Computed values

1. Y<sub>2</sub>Sc<sub>2</sub>O [P4/mmm]: DFT (PBEsol) unit-cell volume (Z = 1) 104.2 Å³
2. K<sub>2</sub>InI<sub>5</sub> [C2]: DFT (PBEsol) volume of the conventional unit cell (Z = 2) 765.6 Å³
3. Ga<sub>4</sub>P<sub>3</sub>N [P-43m]: DFT (PBE) volume of the unit cell 146.4 Å³, number of atoms in the cell 8
4. SnMoO<sub>5</sub> [I-4m2]: r2SCAN+rVV10 volume of the unit cell 197.0 Å³, number of atoms in the cell 14
5. CSi11 [Pmm2]: GFN1-xTB (tight binding) cell volume V (Z = 1) 238.5 Å³
6. titanium (Ti) [Cmcm]: DFT (PBE) volume of the unit cell 69.18 Å³, number of atoms in the cell 4, volume per atom 17.29 Å³
7. HfCd<sub>2</sub> [Fd-3m]: DFT (PBEsol) unit cell volume (24 atoms) 484.2 Å³
8. Hf<sub>2</sub>MoIn [Cmmm]: HSE03 cell volume 160.7 Å³, number of atoms in the cell 8
9. LaCuSi [P63/mmc]: DFT (r2SCAN) volume of the conventional unit cell 128.9 Å³, number of atoms in the cell 6
10. AlNbO<sub>3</sub> [R-3]: r2SCAN+rVV10 cell volume V (hexagonal axes) 303.3 Å³, number of atoms in the cell 30
11. titanium mononitride (TiN): DFT (PBE) conventional cell volume (Z = 4) 76.64 Å³
12. ZnInTe [Pm]: r2SCAN+rVV10 unit-cell volume 2167 Å³, number of atoms in the cell 78